{"compound": "tetragonal AgGa2AsSe2", "space_group": "I-4m2", "system": "vacant Se site", "method": "r²SCAN+rVV10 with HSE06 band edges", "spectral width of the emission at T = 300 K (h⁺ capture, initial q = -1) [eV]": 0.24}
{"compound": "baddeleyite-type titanium(IV) oxide", "space_group": "P21/c", "system": "vanadium incorporated on the Ti sublattice", "method": "r²SCAN with HSE06 band edges", "spectral width of the emission at T = 300 K (h⁺ capture, initial q = 0) [eV]": 0.50}
{"compound": "cubic CdZn7Se8", "space_group": "F-43m", "system": "native Se interstitial", "method": "r²SCAN with HSE06 band edges", "spectral width of the emission at T = 300 K (e⁻ capture, initial q = +1) [eV]": 0.30}
{"compound": "tetragonal Be2SnGeP4", "space_group": "I-4", "system": "vacant P site", "method": "r²SCAN with HSE06 band edges", "spectral width of the emission at T = 300 K (e⁻ capture, initial q = +1) [eV]": 0.25}
{"compound": "ordoñezite (zinc antimonate)", "system": "Li incorporated on the Zn sublattice", "method": "r²SCAN with HSE06 band edges", "remark": "further charges may be stable", "spectral width of the emission at T = 300 K (e⁻ capture, initial q = 0) [eV]": 0.61}
{"compound": "rhombohedral MgZnO2", "space_group": "R-3m", "system": "vacant O site", "method": "r²SCAN with HSE06 band edges", "remark": "further charges may be stable", "spectral width of the emission at T = 300 K (h⁺ capture, initial q = +1) [eV]": 0.61}
{"compound": "monoclinic Mg5CdO6", "space_group": "C2/m", "system": "native O interstitial", "method": "r²SCAN with HSE06 band edges", "remark": "further charges may be stable", "spectral width of the emission at T = 300 K (h⁺ capture, initial q = -1) [eV]": 0.90}
{"compound": "triclinic HfZr3O8", "space_group": "P1", "system": "vacant O site, site 1a at 0.34 0.36 0.4", "method": "DD-RSH-CAM", "remark": "further charges may be stable", "spectral width of the emission at T = 300 K (h⁺ capture, initial q = +1) [eV]": 0.64}
{"compound": "monoclinic Ca7NbSi4O17F", "space_group": "Pc", "system": "vacant Ca site, site 2a at 0 0.12 0", "method": "r²SCAN with HSE06 band edges", "spectral width of the emission at T = 300 K (e⁻ capture, initial q = -1) [eV]": 0.78}
{"compound": "orthorhombic Sc2SeS2", "space_group": "Immm", "system": "Fe incorporated on the Sc sublattice", "method": "r²SCAN with HSE06 band edges", "spectral width of the emission at T = 300 K (h⁺ capture, initial q = -1) [eV]": 0.32}
{"compound": "orthorhombic Ba3Sr4O7", "space_group": "Immm", "system": "K incorporated on the Ba sublattice, site 4i at 0 0 0.15", "method": "r²SCAN with HSE06 band edges", "remark": "further charges may be stable", "spectral width of the emission at T = 300 K (e⁻ capture, initial q = 0) [eV]": 0.51}
{"compound": "monoclinic indium orthoniobate", "system": "native In interstitial", "method": "HSE", "spectral width of the emission at T = 300 K (h⁺ capture, initial q = +2) [eV]": 0.68}
{"compound": "h-boron nitride", "system": "W incorporated on the B sublattice", "method": "DD-RSH-CAM", "spectral width of the emission at T = 300 K (h⁺ capture, initial q = 0) [eV]": 0.69}
{"compound": "kermesite (Sb2OS2)", "space_group": "P-1", "system": "N on O's site, site 2i at 0.07 0.91 0.07", "method": "r²SCAN+rVV10 with HSE06 band edges", "spectral width of the emission at T = 300 K (e⁻ capture, initial q = 0) [eV]": 0.32}
{"compound": "CdPtGeO5", "space_group": "C2/c", "system": "Ho on Cd's site", "method": "r²SCAN with HSE06 band edges", "remark": "further charges may be stable", "spectral width of the emission at T = 300 K (h⁺ capture, initial q = 0) [eV]": 0.56}
{"compound": "cubic Ca6HfO8", "space_group": "Fm-3m", "system": "Co incorporated on the Hf sublattice", "method": "r²SCAN with HSE06 band edges", "remark": "further charges may be stable", "spectral width of the emission at T = 300 K (e⁻ capture, initial q = 0) [eV]": 0.58}
{"compound": "orthorhombic cesium tetrathioarsenate", "space_group": "Pnma", "system": "vacant Cs site, site 4c at 0.16 0.25 0.09", "method": "r²SCAN+rVV10 with HSE06 band edges", "remark": "further charges may be stable", "spectral width of the emission at T = 300 K (e⁻ capture, initial q = 0) [eV]": 0.55}
{"compound": "monoclinic Ca6Sb2AsP", "space_group": "P21/c", "system": "vacant Sb site", "method": "r²SCAN+rVV10 with HSE06 band edges", "spectral width of the emission at T = 300 K (e⁻ capture, initial q = +2) [eV]": 0.31}
{"compound": "tetragonal NaLi3SiO4", "space_group": "I41/a", "system": "vacant Li site, site 16f at 0.0 0.39 0.32", "method": "r²SCAN with HSE06 band edges", "remark": "further charges may be stable", "spectral width of the emission at T = 300 K (e⁻ capture, initial q = 0) [eV]": 0.79}
{"compound": "rhombohedral Ag2Cd3P10", "space_group": "R3m", "system": "vacant P site, site 9b at 0.18 0.82 0.24", "method": "r²SCAN with HSE06 band edges", "spectral width of the emission at T = 300 K (h⁺ capture, initial q = 0) [eV]": 0.30}
{"compound": "kesterite-type CZGeS", "system": "Sb incorporated on the Ge sublattice", "method": "r²SCAN with HSE06 band edges", "spectral width of the emission at T = 300 K (e⁻ capture, initial q = +1) [eV]": 0.30}
{"compound": "monoclinic YAl3N4", "space_group": "Cm", "system": "Al-on-Y antisite", "method": "DD-RSH-CAM", "spectral width of the emission at T = 300 K (e⁻ capture, initial q = +1) [eV]": 0.66}
{"compound": "chalcopyrite BeGeP2", "system": "H at an interstitial site", "method": "r²SCAN with HSE06 band edges", "spectral width of the emission at T = 300 K (h⁺ capture, initial q = -1) [eV]": 0.38}
{"compound": "pyrite-type zinc dioxide", "system": "Cl incorporated on the O sublattice", "method": "r²SCAN with HSE06 band edges", "spectral width of the emission at T = 300 K (e⁻ capture, initial q = 0) [eV]": 0.70}
{"compound": "LaSbS2Br2", "space_group": "P21/c", "system": "F on S's site, site 4e at 0.16 0.07 0.81", "method": "r²SCAN+rVV10 with HSE06 band edges", "spectral width of the emission at T = 300 K (h⁺ capture, initial q = 0) [eV]": 0.45}
{"compound": "triclinic Ge4Se3S", "space_group": "P-1", "system": "Zr incorporated on the Ge sublattice, site 2i at 0.24 0.62 0.62", "method": "r²SCAN+rVV10 with HSE06 band edges", "remark": "further charges may be stable", "spectral width of the emission at T = 300 K (e⁻ capture, initial q = +2) [eV]": 0.24}
{"compound": "tetragonal CaMg3SiN4", "space_group": "I41/a", "system": "Ca-on-Mg antisite, site 16f at 0.01 0.38 0.32", "method": "r²SCAN with HSE06 band edges", "spectral width of the emission at T = 300 K (e⁻ capture, initial q = +1) [eV]": 0.56}
{"compound": "ilmenite-type LiNbO3", "space_group": "R-3", "system": "interstitial O", "method": "r²SCAN with HSE06 band edges", "spectral width of the emission at T = 300 K (h⁺ capture, initial q = -2) [eV]": 0.74}
{"compound": "monoclinic trilithium niobate", "space_group": "P2/c", "system": "C incorporated on the O sublattice, site 4g at 0.27 0.39 0.5", "method": "r²SCAN with HSE06 band edges", "remark": "further charges may be stable", "spectral width of the emission at T = 300 K (h⁺ capture, initial q = -2) [eV]": 0.68}
{"compound": "InGa2Sb3", "space_group": "Cc", "system": "Sb on Ga's site, site 4a at 0.0 0.42 -0.0", "method": "r²SCAN+rVV10 with HSE06 band edges", "spectral width of the emission at T = 300 K (h⁺ capture, initial q = +1) [eV]": 0.17}
{"compound": "cubic MgZn7Se8", "space_group": "F-43m", "system": "Ta incorporated on the Mg sublattice", "method": "HSE", "remark": "further charges may be stable", "spectral width of the emission at T = 300 K (e⁻ capture, initial q = +2) [eV]": 0.28}
{"compound": "Y6SeO12", "space_group": "R-3", "system": "O vacancy, site 18f at 0.04 0.18 0.89", "method": "r²SCAN with HSE06 band edges", "remark": "further charges may be stable", "spectral width of the emission at T = 300 K (e⁻ capture, initial q = +1) [eV]": 0.69}